First-principles data

Li₈Zn (space group I4/mmm, No. 139)
functional: PET-OMat-S (machine-learned potential)
unit-cell volume (18 atoms): 328.7 Å³

YZr2N3 (space group I4/mmm)
functional: r²SCAN
conventional cell volume (Z = 2): 153.6 Å³

NaH₂N (space group Pmmn, No. 59)
functional: GGA-PBEsol
unit cell volume (Z = 2): 75.00 Å³

TiVSb (space group P-3m1)
functional: GGA-PBE
cell volume V: 104.3 Å³
number of formula units Z: 2

Zr₃N₂ (space group R3̄m, No. 166)
functional: HSEsol
volume of the unit cell (hexagonal axes, Z = 3): 211.8 Å³

La3AlC (space group Pm-3m)
functional: SCAN+rVV10
unit cell volume (5 atoms): 140.1 Å³

cubic Li₃Sb
functional: MACE-MPA-0 (machine-learned potential)
unit cell volume: 282.2 Å³
number of atoms in the cell: 16

SrCuAsSe₃ (space group P2₁/m, No. 11)
functional: r²SCAN
volume of the unit cell: 285.5 Å³
number of formula units Z: 2
volume per atom: 23.79 Å³

BaHg₂ (space group Imma, No. 74)
functional: SevenNet-l3i5 (machine-learned potential)
volume of the conventional unit cell: 404.7 Å³
number of formula units Z: 4

TiGe₂O₆ (space group P321, No. 150)
functional: HSE
unit-cell volume (Z = 3): 256.5 Å³

Ba3MoO6 (space group R-3)
functional: r²SCAN
cell volume (hexagonal axes): 1103 Å³
number of atoms in the cell: 60

NaNO₂ (space group C2, No. 5)
functional: r²SCAN
remark: doubtful: it relaxed to a cell whose proportions differ from the given one's by over 8%
volume of the unit cell (Z = 2): 103.7 Å³
volume per atom: 12.96 Å³

Rb₂La₂USe₆ (space group C2/m, No. 12)
functional: r²SCAN+rVV10
cell volume V (22 atoms): 781.4 Å³

Mg3In2Sn3As8 (space group P-42m)
functional: r²SCAN+rVV10
unit cell volume (Z = 4): 1766 Å³

Cu₂InGaS₄ (space group I4̄, No. 82)
functional: MS0
cell volume V: 319.2 Å³
number of formula units Z: 2

CsRbK₂Lu₄P₄O₂ (space group Amm2, No. 38)
functional: MACE-MPA-0 (machine-learned potential)
cell volume V (28 atoms): 725.1 Å³